Calculated properties

- Hg₆S₂Te₃Se (space group P1): r²SCAN+rVV10 conventional cell volume (Z = 1) 365.7 Å³
- HfZrCoNi (space group Amm2): PET-OMat-S (machine-learned potential) conventional cell volume (8 atoms) 129.7 Å³